Calculated properties

Within r2SCAN meta-GGA, BaMg3GeN4 (space group Cm) (at 300 K) is found to have a lattice thermal conductivity (a) of 5.7 W/(m K), a lattice thermal conductivity (b) of 9.7 W/(m K) and a lattice thermal conductivity (c) of 5.4 W/(m K).
Ga2Al2As2O9 (space group Pbam) (at 300 K) was studied in r2SCAN meta-GGA, where its lattice thermal conductivity equals 6.6 W/(m K), its isotopically pure lattice thermal conductivity equals 6.6 W/(m K), its lattice thermal conductivity in 100 nm grains equals 3.8 W/(m K) and its isochoric heat capacity equals 2.54 MJ/(m³ K).